Calculated properties

formula & space group & functional & result \\
\hline
Ru$_4$Mn$_3$V & Pmmm & r2SCAN meta-GGA & plasma energy ħω_p 4.37 eV; square root of the mean-square Fermi velocity 4.39 ×10⁵ m/s; resistivity–mean free path product (ρλ) 12.4 ×10⁻¹⁶ Ω m²; lowest plasma frequency ω$_p$ 4.02 eV; maximum plasma frequency 4.71 eV; best-axis ρλ 10.5 ×10⁻¹⁶ Ω m² \\
InRuY$_3$ & Fmmm & r2SCAN meta-GGA & plasma energy ħω_p 2.45 eV; square root of the mean-square Fermi velocity 3.44 ×10⁵ m/s; resistivity–mean free path product (ρλ) 29.6 ×10⁻¹⁶ Ω m²; lowest plasma frequency ω$_p$ 2.36 eV; maximum plasma frequency 2.52 eV; best-axis ρλ 28.0 ×10⁻¹⁶ Ω m² \\
MgMn6As4 & P-6m2 & r2SCAN meta-GGA & plasma energy ħω_p 2.32 eV; square root of the mean-square Fermi velocity 2.59 ×10⁵ m/s; resistivity–mean free path product (ρλ) 25.7 ×10⁻¹⁶ Ω m²; lowest plasma frequency ω$_p$ 1.60 eV; maximum plasma frequency 3.32 eV; best-axis ρλ 12.9 ×10⁻¹⁶ Ω m² \\
PdNi$_5$Sc$_6$ & Cmmm & r2SCAN meta-GGA & plasma energy ħω_p 6.00 eV; square root of the mean-square Fermi velocity 5.86 ×10⁵ m/s; resistivity–mean free path product (ρλ) 8.17 ×10⁻¹⁶ Ω m²; lowest plasma frequency ω$_p$ 5.90 eV; maximum plasma frequency 6.10 eV; best-axis ρλ 7.90 ×10⁻¹⁶ Ω m² \\
Ni$_4$YP$_2$ & P4$_2$/mnm & r2SCAN meta-GGA & plasma energy ħω_p 2.72 eV; square root of the mean-square Fermi velocity 2.24 ×10⁵ m/s; resistivity–mean free path product (ρλ) 16.6 ×10⁻¹⁶ Ω m²; lowest plasma frequency ω$_p$ 2.51 eV; maximum plasma frequency 3.09 eV; best-axis ρλ 13.2 ×10⁻¹⁶ Ω m² \\
InRhBa$_2$N & P4/mmm & r²SCAN+rVV10 & plasma energy ħω_p 3.33 eV; square root of the mean-square Fermi velocity 4.35 ×10⁵ m/s; resistivity–mean free path product (ρλ) 21.1 ×10⁻¹⁶ Ω m²; lowest plasma frequency ω$_p$ 3.05 eV; maximum plasma frequency 3.82 eV; best-axis ρλ 15.9 ×10⁻¹⁶ Ω m² \\
SnFeNb$_6$ & Pm-3 & r2SCAN meta-GGA & plasma energy ħω_p 2.94 eV; square root of the mean-square Fermi velocity 2.54 ×10⁵ m/s; resistivity–mean free path product (ρλ) 15.7 ×10⁻¹⁶ Ω m² \\
AgPdMgGe & F-43m & r2SCAN meta-GGA & plasma energy ħω_p 6.23 eV; square root of the mean-square Fermi velocity 9.67 ×10⁵ m/s; resistivity–mean free path product (ρλ) 12.3 ×10⁻¹⁶ Ω m² \\
Ta$_3$ScCa$_4$N$_8$ & R-3m & r2SCAN meta-GGA & plasma energy ħω_p 4.25 eV; square root of the mean-square Fermi velocity 6.79 ×10⁵ m/s; resistivity–mean free path product (ρλ) 18.8 ×10⁻¹⁶ Ω m²; lowest plasma frequency ω$_p$ 3.84 eV; maximum plasma frequency 4.45 eV; best-axis ρλ 17.8 ×10⁻¹⁶ Ω m² \\
Mo$_4$W$_2$Ta$_2$Ti & C2/m & r2SCAN meta-GGA & plasma energy ħω_p 6.04 eV; square root of the mean-square Fermi velocity 6.74 ×10⁵ m/s; resistivity–mean free path product (ρλ) 9.46 ×10⁻¹⁶ Ω m²; lowest plasma frequency ω$_p$ 5.16 eV; maximum plasma frequency 6.59 eV; best-axis ρλ 8.10 ×10⁻¹⁶ Ω m² \\
NiMo$_5$Ta$_6$ & Immm & r2SCAN meta-GGA & plasma energy ħω_p 4.09 eV; square root of the mean-square Fermi velocity 4.40 ×10⁵ m/s; resistivity–mean free path product (ρλ) 14.6 ×10⁻¹⁶ Ω m²; lowest plasma frequency ω$_p$ 3.96 eV; maximum plasma frequency 4.31 eV; best-axis ρλ 13.9 ×10⁻¹⁶ Ω m² \\
Zn$_7$Mg$_2$ & R-3m & r2SCAN meta-GGA & plasma energy ħω_p 5.35 eV; square root of the mean-square Fermi velocity 8.38 ×10⁵ m/s; resistivity–mean free path product (ρλ) 15.6 ×10⁻¹⁶ Ω m²; lowest plasma frequency ω$_p$ 4.94 eV; maximum plasma frequency 5.54 eV; best-axis ρλ 14.7 ×10⁻¹⁶ Ω m² \\
InSr & Pmma & r2SCAN meta-GGA & plasma energy ħω_p 4.22 eV; square root of the mean-square Fermi velocity 7.13 ×10⁵ m/s; resistivity–mean free path product (ρλ) 20.8 ×10⁻¹⁶ Ω m²; lowest plasma frequency ω$_p$ 2.99 eV; maximum plasma frequency 5.79 eV; best-axis ρλ 12.1 ×10⁻¹⁶ Ω m² \\
Ag$_2$ScYGe$_2$ & P3m1 & r2SCAN meta-GGA & plasma energy ħω_p 1.45 eV; square root of the mean-square Fermi velocity 3.62 ×10⁵ m/s; resistivity–mean free path product (ρλ) 98.5 ×10⁻¹⁶ Ω m²; lowest plasma frequency ω$_p$ 1.02 eV; maximum plasma frequency 1.62 eV; best-axis ρλ 82.1 ×10⁻¹⁶ Ω m² \\
AlZnMg$_{14}$ & Amm2 & r2SCAN meta-GGA & plasma energy ħω_p 5.97 eV; square root of the mean-square Fermi velocity 8.94 ×10⁵ m/s; resistivity–mean free path product (ρλ) 13.1 ×10⁻¹⁶ Ω m²; lowest plasma frequency ω$_p$ 5.92 eV; maximum plasma frequency 6.04 eV; best-axis ρλ 12.9 ×10⁻¹⁶ Ω m² \\
AlCuMg$_2$ & P4mm & r2SCAN meta-GGA & plasma energy ħω_p 7.84 eV; square root of the mean-square Fermi velocity 11.2 ×10⁵ m/s; resistivity–mean free path product (ρλ) 9.29 ×10⁻¹⁶ Ω m²; lowest plasma frequency ω$_p$ 7.69 eV; maximum plasma frequency 8.14 eV; best-axis ρλ 8.96 ×10⁻¹⁶ Ω m² \\
ZrIrPdCu & Pmmm & r2SCAN meta-GGA & plasma energy ħω_p 2.83 eV; square root of the mean-square Fermi velocity 4.80 ×10⁵ m/s; resistivity–mean free path product (ρλ) 36.0 ×10⁻¹⁶ Ω m²; lowest plasma frequency ω$_p$ 2.78 eV; maximum plasma frequency 2.85 eV; best-axis ρλ 31.1 ×10⁻¹⁶ Ω m² \\
Mn$_2$NdBaO$_5$ & P4/mmm & r²SCAN+U & plasma energy ħω_p 2.64 eV; square root of the mean-square Fermi velocity 6.63 ×10⁵ m/s; resistivity–mean free path product (ρλ) 46.5 ×10⁻¹⁶ Ω m²; lowest plasma frequency ω$_p$ 0.03 eV; maximum plasma frequency 3.24 eV; best-axis ρλ 31.0 ×10⁻¹⁶ Ω m² \\
Pd$_3$CaP & P4/nmm & r2SCAN meta-GGA & plasma energy ħω_p 3.48 eV; square root of the mean-square Fermi velocity 4.27 ×10⁵ m/s; resistivity–mean free path product (ρλ) 18.9 ×10⁻¹⁶ Ω m²; lowest plasma frequency ω$_p$ 3.39 eV; maximum plasma frequency 3.66 eV; best-axis ρλ 15.4 ×10⁻¹⁶ Ω m² \\
CaAsO$_3$ & Cmcm & r2SCAN meta-GGA & plasma energy ħω_p 3.93 eV; square root of the mean-square Fermi velocity 11.3 ×10⁵ m/s; resistivity–mean free path product (ρλ) 35.8 ×10⁻¹⁶ Ω m²; lowest plasma frequency ω$_p$ 0.19 eV; maximum plasma frequency 6.78 eV; best-axis ρλ 12.0 ×10⁻¹⁶ Ω m² \\
La$_{10}$Ge$_3$Bi$_3$ & P-62m & r2SCAN meta-GGA & plasma energy ħω_p 1.79 eV; square root of the mean-square Fermi velocity 2.52 ×10⁵ m/s; resistivity–mean free path product (ρλ) 44.4 ×10⁻¹⁶ Ω m²; lowest plasma frequency ω$_p$ 1.56 eV; maximum plasma frequency 2.18 eV; best-axis ρλ 32.3 ×10⁻¹⁶ Ω m² \\
OsEr$_3$ & Pnma & r2SCAN meta-GGA & plasma energy ħω_p 2.07 eV; square root of the mean-square Fermi velocity 2.59 ×10⁵ m/s; resistivity–mean free path product (ρλ) 32.3 ×10⁻¹⁶ Ω m²; lowest plasma frequency ω$_p$ 2.05 eV; maximum plasma frequency 2.08 eV; best-axis ρλ 30.6 ×10⁻¹⁶ Ω m² \\
ordered Sr$_{0.75}$Ca$_{0.25}$Al$_2$ & R3m & r2SCAN meta-GGA & plasma energy ħω_p 5.15 eV; square root of the mean-square Fermi velocity 7.30 ×10⁵ m/s; resistivity–mean free path product (ρλ) 14.0 ×10⁻¹⁶ Ω m²; lowest plasma frequency ω$_p$ 4.67 eV; maximum plasma frequency 5.37 eV; best-axis ρλ 12.8 ×10⁻¹⁶ Ω m² \\
Zn$_5$Ni$_6$Ta & Cmmm & r2SCAN meta-GGA & plasma energy ħω_p 3.54 eV; square root of the mean-square Fermi velocity 3.93 ×10⁵ m/s; resistivity–mean free path product (ρλ) 17.1 ×10⁻¹⁶ Ω m²; lowest plasma frequency ω$_p$ 1.97 eV; maximum plasma frequency 4.52 eV; best-axis ρλ 10.6 ×10⁻¹⁶ Ω m² \\
Fe$_5$NbZr$_2$B$_2$ & P4/mbm & r2SCAN meta-GGA & plasma energy ħω_p 2.56 eV; square root of the mean-square Fermi velocity 2.90 ×10⁵ m/s; resistivity–mean free path product (ρλ) 23.9 ×10⁻¹⁶ Ω m² \\
Pt$_2$YSr & Pmn2$_1$ & r2SCAN meta-GGA & plasma energy ħω_p 3.23 eV; square root of the mean-square Fermi velocity 5.09 ×10⁵ m/s; resistivity–mean free path product (ρλ) 25.2 ×10⁻¹⁶ Ω m²; lowest plasma frequency ω$_p$ 3.05 eV; maximum plasma frequency 3.44 eV; best-axis ρλ 21.9 ×10⁻¹⁶ Ω m² \\
Cu$_3$AgNa$_4$F$_{12}$ & Im-3 & r²SCAN+U & plasma energy ħω_p 0.44 eV; square root of the mean-square Fermi velocity 0.30 ×10⁵ m/s; resistivity–mean free path product (ρλ) 81.9 ×10⁻¹⁶ Ω m²; spin polarization of the current 100 % \\
Cu$_2$MnV$_3$P$_6$O$_{24}$ & P1 & r²SCAN+U & plasma energy ħω_p 0.50 eV; square root of the mean-square Fermi velocity 0.60 ×10⁵ m/s; resistivity–mean free path product (ρλ) 124 ×10⁻¹⁶ Ω m²; lowest plasma frequency ω$_p$ 0.15 eV; maximum plasma frequency 0.72 eV; best-axis ρλ 66.0 ×10⁻¹⁶ Ω m² \\
Pd$_6$Ce$_6$P$_{17}$ & I-43m & r2SCAN meta-GGA & plasma energy ħω_p 1.46 eV; square root of the mean-square Fermi velocity 2.48 ×10⁵ m/s; resistivity–mean free path product (ρλ) 59.9 ×10⁻¹⁶ Ω m²; spin polarization of the current -3 % \\
ZnRhRuSi & F-43m & r2SCAN meta-GGA & plasma energy ħω_p 6.37 eV; square root of the mean-square Fermi velocity 9.04 ×10⁵ m/s; resistivity–mean free path product (ρλ) 11.0 ×10⁻¹⁶ Ω m² \\
Ir$_2$CoTi$_3$ & P4/mmm & r2SCAN meta-GGA & plasma energy ħω_p 3.87 eV; square root of the mean-square Fermi velocity 3.46 ×10⁵ m/s; resistivity–mean free path product (ρλ) 12.5 ×10⁻¹⁶ Ω m²; lowest plasma frequency ω$_p$ 3.38 eV; maximum plasma frequency 4.09 eV; best-axis ρλ 11.8 ×10⁻¹⁶ Ω m² \\
Ir$_4$Zr$_3$Li & I4/mmm & r2SCAN meta-GGA & plasma energy ħω_p 5.02 eV; square root of the mean-square Fermi velocity 7.01 ×10⁵ m/s; resistivity–mean free path product (ρλ) 14.4 ×10⁻¹⁶ Ω m²; lowest plasma frequency ω$_p$ 3.52 eV; maximum plasma frequency 7.13 eV; best-axis ρλ 7.51 ×10⁻¹⁶ Ω m² \\